Calculated properties

| crystal | symmetry | functional | result |
|---|---|---|---|
| KBe$_{4}$P$_{3}$ | P4/mmm | r2SCAN+rVV10 | volume 15.5 Å³/atom |
| Th2BrCl7 | Imm2 | HSE06 | calculated band gap 2.56 eV |
| Cs$_{2}$GeSbAs | Ima2 | r2SCAN+rVV10 | net spin moment 0.00 μ_B/atom |
| YHfNbO$_{6}$ | Pc | HSE06 | calculated minimum direct band gap 4.99 eV |
| Na$_{2}$PdBr$_{6}$ | C2/m | r2SCAN+rVV10 | calculated minimum direct band gap 1.03 eV |
| platinous sulfide | P4$_{2}$/mmc | PBEsol | bulk modulus B$_{0}$ 149 GPa |
| NiTa3S6 | P6322 | r2SCANh | volume 17.4 Å³/atom |
| Cs9Mo6Re5O40 | P1 | r²SCAN | total (electronic + ionic) dielectric constant 7.0 |